First-principles data

Ti4MnPd in P4/mmm
functional: r²SCAN
ΔE_hull: 45 meV/atom
cohesive energy (E_coh): 4.57 eV per atom
D(E_F): 1.07 per eV per atom
bare electronic specific heat coefficient γ: 15.18 mJ/(mol K²)
ρ_calc: 6.25 g cm⁻³

Eu2RhSbO7 in Imma
functional: r²SCAN
ΔE_hull: 0.0 meV/atom
cohesive energy (E_coh): 5.20 eV per atom
D(E_F): 0.60 per eV per atom
bare electronic specific heat coefficient γ: 15.5 mJ/(mol K²)
ρ_calc: 7.61 g cm⁻³
formation energy with SOC: -2.278 eV per atom

Ca4HfTa3N8 in R-3m
functional: r²SCAN
ΔE_hull: 10 meV/atom
cohesive energy (E_coh): 6.34 eV per atom
D(E_F): 0.26 per eV per atom
bare electronic specific heat coefficient γ: 9.8 mJ/(mol K²)
ρ_calc: 8.43 g cm⁻³
formation energy with SOC: -1.527 eV per atom

Nb21S8 in I4/m
functional: r²SCAN
ΔE_hull: 7 meV/atom
cohesive energy (E_coh): 6.14 eV per atom
D(E_F): 0.57 per eV per atom
bare electronic specific heat coefficient γ: 38.9 mJ/(mol K²)
ρ_calc: 7.67 g cm⁻³

LaIrPdGe2 in I-4m2
functional: r²SCAN
ΔE_hull: 84 meV/atom
cohesive energy (E_coh): 5.39 eV per atom
D(E_F): 0.88 per eV per atom
bare electronic specific heat coefficient γ: 10.35 mJ/(mol K²)
ρ_calc: 10.11 g cm⁻³
formation energy with SOC: -0.804 eV per atom

Ni3Ir3Ga2 in Pmmm
functional: r²SCAN
ΔE_hull: 48 meV/atom
cohesive energy (E_coh): 5.33 eV per atom
D(E_F): 0.57 per eV per atom
bare electronic specific heat coefficient γ: 10.64 mJ/(mol K²)
ρ_calc: 14.55 g cm⁻³
formation energy with SOC: -0.194 eV per atom

NdRuSn3 in Pm-3n
functional: r²SCAN
remark: 4f levels left out
ΔE_hull: 0.0 meV/atom
D(E_F): 0.51 per eV per atom
bare electronic specific heat coefficient γ: 6.05 mJ/(mol K²)
ρ_calc: 8.61 g cm⁻³
formation energy with SOC: -0.512 eV per atom

Sc6Mg5In in Cmmm
functional: r²SCAN
ΔE_hull: 3 meV/atom
cohesive energy (E_coh): 3.07 eV per atom
D(E_F): 0.90 per eV per atom
bare electronic specific heat coefficient γ: 25.3 mJ/(mol K²)
ρ_calc: 3.05 g cm⁻³

Ca3Mg in P4/mmm
functional: r²SCAN
ΔE_hull: 15 meV/atom
cohesive energy (E_coh): 2.02 eV per atom
D(E_F): 1.02 per eV per atom
bare electronic specific heat coefficient γ: 9.64 mJ/(mol K²)
ρ_calc: 1.61 g cm⁻³

Tl2PbSn in P4mm
functional: r2SCAN+rVV10
ΔE_hull: 42 meV/atom
cohesive energy (E_coh): 2.79 eV per atom
D(E_F): 0.42 per eV per atom
bare electronic specific heat coefficient γ: 3.96 mJ/(mol K²)
ρ_calc: 10.46 g cm⁻³
formation energy with SOC: 0.041 eV per atom

Y3Pd4 in R-3
functional: r²SCAN
ΔE_hull: 0.0 meV/atom
cohesive energy (E_coh): 5.04 eV per atom
D(E_F): 0.39 per eV per atom
bare electronic specific heat coefficient γ: 6.37 mJ/(mol K²)
ρ_calc: 7.98 g cm⁻³

Mg2Ru3Ga5 in C2/c
functional: r²SCAN
ΔE_hull: 79 meV/atom
cohesive energy (E_coh): 3.94 eV per atom
D(E_F): 0.37 per eV per atom
bare electronic specific heat coefficient γ: 8.7 mJ/(mol K²)
ρ_calc: 7.54 g cm⁻³

Sr2CuPtO6 in R-3
functional: r²SCAN
ΔE_hull: 64 meV/atom
cohesive energy (E_coh): 4.65 eV per atom
D(E_F): 0.47 per eV per atom
bare electronic specific heat coefficient γ: 11.0 mJ/(mol K²)
ρ_calc: 7.26 g cm⁻³
formation energy with SOC: -1.644 eV per atom

Fe3Rh in P4/mmm
functional: r²SCAN
ΔE_hull: 12 meV/atom
cohesive energy (E_coh): 5.01 eV per atom
D(E_F): 0.31 per eV per atom
bare electronic specific heat coefficient γ: 2.88 mJ/(mol K²)
ρ_calc: 8.90 g cm⁻³

Ba3Zn2Si2 in C2/m
functional: r²SCAN
ΔE_hull: 76 meV/atom
cohesive energy (E_coh): 2.98 eV per atom
D(E_F): 0.58 per eV per atom
bare electronic specific heat coefficient γ: 9.59 mJ/(mol K²)
ρ_calc: 4.65 g cm⁻³

Pt5Ga in C2/m
functional: r²SCAN
ΔE_hull: 52 meV/atom
cohesive energy (E_coh): 5.47 eV per atom
D(E_F): 0.89 per eV per atom
bare electronic specific heat coefficient γ: 12.60 mJ/(mol K²)
ρ_calc: 19.16 g cm⁻³
formation energy with SOC: -0.247 eV per atom

Sc6Zn5Al in Cmmm
functional: r²SCAN
ΔE_hull: 1 meV/atom
cohesive energy (E_coh): 3.35 eV per atom
D(E_F): 0.74 per eV per atom
bare electronic specific heat coefficient γ: 21.0 mJ/(mol K²)
ρ_calc: 4.63 g cm⁻³

Sc5NiIn4 in P4/mmm
functional: r²SCAN
ΔE_hull: 28 meV/atom
cohesive energy (E_coh): 3.98 eV per atom
D(E_F): 0.53 per eV per atom
bare electronic specific heat coefficient γ: 12.4 mJ/(mol K²)
ρ_calc: 5.88 g cm⁻³

FrFe2Cl8 in C2/m
functional: r2SCAN+U+rVV10
ΔE_hull: 107 meV/atom
D(E_F): 0.15 per eV per atom
bare electronic specific heat coefficient γ: 3.7 mJ/(mol K²)
ρ_calc: 3.03 g cm⁻³
formation energy with SOC: -1.115 eV per atom

CaIn6Bi2 in C2/m
functional: r2SCAN+rVV10
ΔE_hull: 65 meV/atom
cohesive energy (E_coh): 2.74 eV per atom
D(E_F): 0.37 per eV per atom
bare electronic specific heat coefficient γ: 7.92 mJ/(mol K²)
ρ_calc: 7.41 g cm⁻³
formation energy with SOC: -0.168 eV per atom

CaLa2Ga2 in P4/mbm
functional: r²SCAN
ΔE_hull: 41 meV/atom
cohesive energy (E_coh): 3.67 eV per atom
D(E_F): 0.84 per eV per atom
bare electronic specific heat coefficient γ: 9.95 mJ/(mol K²)
ρ_calc: 5.10 g cm⁻³

Mn2RhS4 in Imma
functional: r²SCAN
ΔE_hull: 31 meV/atom
cohesive energy (E_coh): 4.24 eV per atom
D(E_F): 0.19 per eV per atom
bare electronic specific heat coefficient γ: 3.08 mJ/(mol K²)
ρ_calc: 4.42 g cm⁻³

Sc4CoRh2In in R-3m
functional: r²SCAN
ΔE_hull: 87 meV/atom
cohesive energy (E_coh): 4.95 eV per atom
D(E_F): 0.39 per eV per atom
bare electronic specific heat coefficient γ: 7.28 mJ/(mol K²)
ρ_calc: 6.52 g cm⁻³

IrSb2O6 in P42/mnm
functional: r²SCAN
ΔE_hull: 118 meV/atom
cohesive energy (E_coh): 4.45 eV per atom
D(E_F): 0.18 per eV per atom
bare electronic specific heat coefficient γ: 3.69 mJ/(mol K²)
ρ_calc: 8.14 g cm⁻³
formation energy with SOC: -1.196 eV per atom

Ti2Fe in Cmcm
functional: r²SCAN
ΔE_hull: 34 meV/atom
cohesive energy (E_coh): 4.80 eV per atom
D(E_F): 0.71 per eV per atom
bare electronic specific heat coefficient γ: 5.04 mJ/(mol K²)
ρ_calc: 5.83 g cm⁻³

LaAuSb2 in I4/mmm
functional: r2SCAN+rVV10
ΔE_hull: 39 meV/atom
cohesive energy (E_coh): 4.27 eV per atom
D(E_F): 0.23 per eV per atom
bare electronic specific heat coefficient γ: 2.20 mJ/(mol K²)
ρ_calc: 9.23 g cm⁻³
formation energy with SOC: -0.867 eV per atom

Rh2GaSn in P4/mmm
functional: r²SCAN
ΔE_hull: 117 meV/atom
cohesive energy (E_coh): 4.74 eV per atom
D(E_F): 0.35 per eV per atom
bare electronic specific heat coefficient γ: 3.28 mJ/(mol K²)
ρ_calc: 10.72 g cm⁻³
formation energy with SOC: -0.486 eV per atom

MoMn4Ru in F-43m
functional: r²SCAN
ΔE_hull: 235 meV/atom
cohesive energy (E_coh): 4.01 eV per atom
D(E_F): 0.98 per eV per atom
bare electronic specific heat coefficient γ: 13.92 mJ/(mol K²)
ρ_calc: 8.71 g cm⁻³

Hf3Zr3Co4 in Amm2
functional: r²SCAN
ΔE_hull: 168 meV/atom
cohesive energy (E_coh): 5.65 eV per atom
D(E_F): 0.90 per eV per atom
bare electronic specific heat coefficient γ: 21.3 mJ/(mol K²)
ρ_calc: 9.97 g cm⁻³
formation energy with SOC: -0.149 eV per atom

NiPd6Ga2 in Fmmm
functional: r²SCAN
ΔE_hull: 26 meV/atom
cohesive energy (E_coh): 4.31 eV per atom
D(E_F): 0.40 per eV per atom
bare electronic specific heat coefficient γ: 8.37 mJ/(mol K²)
ρ_calc: 10.86 g cm⁻³

Ti5GaSb3 in P6_3/mcm
functional: r²SCAN
ΔE_hull: 0.0 meV/atom
cohesive energy (E_coh): 4.39 eV per atom
D(E_F): 0.53 per eV per atom
bare electronic specific heat coefficient γ: 11.25 mJ/(mol K²)
ρ_calc: 6.98 g cm⁻³
formation energy with SOC: -0.623 eV per atom

Sc3Cu2In4 in C2/m
functional: r²SCAN
ΔE_hull: 49 meV/atom
cohesive energy (E_coh): 3.67 eV per atom
D(E_F): 0.52 per eV per atom
bare electronic specific heat coefficient γ: 10.98 mJ/(mol K²)
ρ_calc: 6.65 g cm⁻³